We ran PBEsol+DMFT on NiIn2AgSb2 (F222) and found that its coefficient of the T-linear term in the electronic heat capacity is 7.032 mJ/(mol K²).
We ran PBEsol+DMFT on GaCoRuTa (F-43m) ((111) in-plane biaxial strain of +2%) and found that its coefficient of the T-linear term in the electronic heat capacity is 18.900 mJ/(mol K²).
When InTi3N (Pm-3m) ((001) in-plane biaxial strain of +2%) is calculated with PBEsol+DMFT, the coefficient of the T-linear term in the electronic heat capacity is 13.355 mJ/(mol K²).
We ran PBEsol+DMFT on SnCo7 (Fm-3m) and found that its coefficient of the T-linear term in the electronic heat capacity is 78.184 mJ/(mol K²).
When IrCo5Ti6 (Immm) (ε_[010] = -1%, uniaxial) is calculated with PBEsol+DMFT, the coefficient of the T-linear term in the electronic heat capacity is 54.67 mJ/(mol K²).
We ran PBEsol+DMFT on Ni3Sb (Pm-3m) and found that its coefficient of the T-linear term in the electronic heat capacity is 15.964 mJ/(mol K²).
We ran PBEsol+DMFT on GaPtTi(11-20) (P63/mmc) (thickness t = 4.4 Å) and found that its coefficient of the T-linear term in the electronic heat capacity is 6.996 mJ/(mol K²).
When 2H-NbS2 (P63/mmc) is calculated with PBEsol+DMFT, the coefficient of the T-linear term in the electronic heat capacity is 7.776 mJ/(mol K²). As measured, it has a Sommerfeld coefficient of 18 mJ/(mol K²) (2H, approximate value).
When Ni2Si (Fm-3m) (lattice fixed to that of Ir2Si) is calculated with PBEsol+DMFT, the coefficient of the T-linear term in the electronic heat capacity is 9.036 mJ/(mol K²).
We ran PBEsol+DMFT on Pt2RhAl (P4/mmm) and found that its coefficient of the T-linear term in the electronic heat capacity is 6.304 mJ/(mol K²).
When H-phase AlTi2C (ε_[1-100] = -3%, uniaxial) is calculated with PBEsol+DMFT, the coefficient of the T-linear term in the electronic heat capacity is 3.420 mJ/(mol K²). Experimentally, unstrained AlTi2C (MAX phase, P63/mmc) has a Sommerfeld coefficient of 4.6 mJ/(mol K²) (low-temperature heat capacity).
When Au2Nb (P6/mmm) is calculated with PBEsol+DMFT, the coefficient of the T-linear term in the electronic heat capacity is 2.385 mJ/(mol K²).
We ran PBEsol+DMFT on AlNi2Pd (P4/mmm) (ε_[001] = -1%, uniaxial) and found that its coefficient of the T-linear term in the electronic heat capacity is 21.968 mJ/(mol K²).
We ran PBEsol+DMFT on W2TiTa (Fm-3m) and found that its coefficient of the T-linear term in the electronic heat capacity is 11.436 mJ/(mol K²).
When InCoIrSc (I-4m2) is calculated with PBEsol+DMFT, the coefficient of the T-linear term in the electronic heat capacity is 4.468 mJ/(mol K²).
We ran PBEsol+DMFT on SrNi2Si2 (I4/mmm) and found that its coefficient of the T-linear term in the electronic heat capacity is 7.595 mJ/(mol K²).
When Ni3PdPt (Imm2) is calculated with PBEsol+DMFT, the coefficient of the T-linear term in the electronic heat capacity is 64.45 mJ/(mol K²).
We ran PBEsol+DMFT on Ga5FeTa (P4/mmm) and found that its coefficient of the T-linear term in the electronic heat capacity is 9.835 mJ/(mol K²).
We ran PBEsol+DMFT on ZnCuCoSr (R3m) and found that its coefficient of the T-linear term in the electronic heat capacity is 10.700 mJ/(mol K²).
We ran PBEsol+DMFT on TlTiBr6 (R-3) (lattice fixed to that of TiInBr6) and found that its coefficient of the T-linear term in the electronic heat capacity is 7.960 mJ/(mol K²).
We ran PBEsol+DMFT on FeAl2V (Cmme) and found that its coefficient of the T-linear term in the electronic heat capacity is 12.488 mJ/(mol K²).
When CoLaSi (P4/nmm) (lattice fixed to that of YCoSi) is calculated with PBEsol+DMFT, the coefficient of the T-linear term in the electronic heat capacity is 7.554 mJ/(mol K²).
We ran PBEsol+DMFT on Al2Cu2ZnS6 (P1) and found that its coefficient of the T-linear term in the electronic heat capacity is 16.47 mJ/(mol K²).
We ran PBEsol+DMFT on TiPd (P4/mmm) and found that its coefficient of the T-linear term in the electronic heat capacity is 9.208 mJ/(mol K²).